Calculated properties

Compound  Space group  System  experiment  Method  Remark  Result
digallium pentatelluride (Ga2Te5)  C2/m  temperature: 600, bands: hse06, carriers: holes, doping: 19  -  AMSET without the carriers' screening of phonons (r²SCAN's bands fitted to HSE06's, with spin-orbit coupling)  -  p-type Seebeck coefficient S (10¹⁹ cm⁻³, 600 K, AMSET) 385 uV/K
Sc6Sn2O  -  (0001)-oriented slab, around 10 Å in thickness, indices relative to the ordered structure's axes  -  HSE06 hybrid DFT  -  electronic density of states near the Fermi level (within about 0.2 eV) 0.744 states/eV per atom
Ni14GaSi  P4/mmm  -  -  r2SCAN meta-GGA  -  Ni 3d partial density of states at the Fermi level per eV per Ni atom 1.22; Ga 4s partial density of states at the Fermi level per eV per Ga atom 0.063; Ga 4p partial density of states at the Fermi level per eV per Ga atom 0.18; Si 3p partial density of states at the Fermi level per eV per Si atom 0.25
Sr3Pd2Al9  Immm  Sn replacing Al (Sn(Al)) (4-fold site), dopant: Sn, 11.1%  -  HSE06 hybrid DFT  -  electronic density of states near the Fermi level (within about 0.4 eV) 0.332 states/eV per atom
AgZn2F5  Cmcm  p-type transport  -  HSE06 + spin-orbit coupling  -  300 K Seebeck coefficient when doped to 1e+18 carriers per cubic centimeter 766 uV/K; 300 K Seebeck coefficient when doped to 1e+19 carriers per cubic centimeter 568 uV/K; 300 K Seebeck coefficient when doped to 1e+20 carriers per cubic centimeter 369 uV/K; 300 K Seebeck coefficient when doped to 1e+21 carriers per cubic centimeter 171 uV/K
Rb3KSb2O5  Cm  -  -  r2SCAN meta-GGA  -  mean Bader charge on rubidium atoms 0.84 e; mean Bader charge on potassium atoms 0.85 e; mean Bader charge on antimony atoms 1.68 e; mean Bader charge on oxygen atoms -1.34 e
AgSc2InTe4  Cmcm  -  -  HSE06 hybrid DFT  -  calculated band-gap energy 0.20 eV
TlOsOCl4  C2/m  -  -  HSE06 hybrid DFT  -  calculated smallest direct band-gap energy Eg,dir 1.09 eV
Ti3CoIr2  P4/mmm  -  -  r2SCAN meta-GGA  -  ωp 3.87 eV; √⟨v_F²⟩ 3.46 ×10⁵ m/s; resistivity–mean free path product (ρλ) 12.5 ×10⁻¹⁶ Ω m²; min. plasma freq. 3.38 eV; maximum Drude plasma frequency 4.09 eV; resistivity scaling figure of merit ρλ for the best axis 11.8 ×10⁻¹⁶ Ω m²
Sc8Fe2In3Ga3  I4/mmm  -  -  r2SCAN meta-GGA  -  average volume per atom 19.1 A^3/atom
tantalum trisulfide (TaS3)  Cmcm  -  -  r2SCAN meta-GGA  doubtful: it includes the strain energy of another functional's geometry  ΔEf -0.91 eV atom⁻¹
Sc2Pd5Ag  Pbam  -  -  r²SCAN, for the best-conducting or the mean polarisation  above a zero of ε1 at 0.85 eV that is too damped to count  Epl of the lowest plasmon mode (best-conducting or average polarization) 9.36 eV
InVSbF6  P3  -  -  r²SCAN+U+rVV10 and HSE06  -  C15 -5.8 GPa
Ta2S  Pbcm  (101)-oriented surface, S (out of TaS2) termination above Ta, Ta, a half-occupied layer of Ta2S2, Ta, TaS2, Ta, Ta, TaS (out of TaS2) and Ta  -  r2SCAN meta-GGA  -  surface energy 1.23 J m-2
Ca2Ag4InGa3  P-4m2  -  -  r2SCAN meta-GGA  -  R(450 nm) 59 %; R(550 nm) 76 %; R(633 nm) 77 %; R(650 nm) 76 %
BaTa(BF4)F6  P2/c  -  -  r2SCAN meta-GGA  -  Ta NQCC (absolute value) 636 MHz; position of the highest-frequency peak in the tantalum NQR spectrum 136 MHz
B-tantalum pentoxide  -  F replacing O (F(O)), Wyckoff site 8f, x = 0.11, y = 0.45, z = 0.97  -  r²SCAN with HSE06 band edges  further charges may be stable  zero-phonon transition energy for hole capture by the q = 0 defect 4.21 eV; E_rel (h⁺ capture at q = 0) 0.61 eV; mean energy of the phonons coupled to hole capture by a centre of charge 0 85 meV; lower-bound estimate of the Huang–Rhys parameter S for hole trapping in charge state 0 7.2; classical energy barrier for hole capture by multiphonon emission at charge 0 5.31 eV; PL peak position for radiative hole capture by the 0 charge state 3.60 eV
Y4RhIn12  Im-3m  -  -  r2SCAN meta-GGA  -  density of states at the Fermi energy 0.27 per eV per atom
Sr3CaMn2O5S2  I-4m2  -  -  r2SCAN meta-GGA  -  cv at 298 K 0.496 J g⁻¹ K⁻¹
Mg4GeSi  P4/mmm  electrons  -  HSE06 + spin-orbit coupling  -  600 K Seebeck coefficient when doped to 1e+18 carriers per cubic centimeter -250 uV/K; 600 K Seebeck coefficient when doped to 1e+19 carriers per cubic centimeter -272 uV/K; 600 K Seebeck coefficient when doped to 1e+20 carriers per cubic centimeter -140 uV/K
Ni2Pt2Cu3  C2/m  -  -  r2SCAN meta-GGA  -  ωp 3.21 eV; √⟨v_F²⟩ 2.84 ×10⁵ m/s; resistivity–mean free path product (ρλ) 16.4 ×10⁻¹⁶ Ω m²; min. plasma freq. 2.98 eV; maximum Drude plasma frequency 3.50 eV; resistivity scaling figure of merit ρλ for the best axis 15.1 ×10⁻¹⁶ Ω m²
Zr3InN  Cmcm  (010)-oriented surface  -  DFT-LDA  -  work function φ 4.14 eV
Li3AlH6  R-3  -  -  r2SCAN meta-GGA  -  C11 77.2 GPa; C12 16.9 GPa; C13 19.8 GPa; C33 67.0 GPa; C44 27.6 GPa; C14 -4.4 GPa
cubic perovskite barium zirconate  -  -  formation enthalpy -1779.5 kJ/mol (298 K)  HSEsol  -  ΔEf -3.52 eV atom⁻¹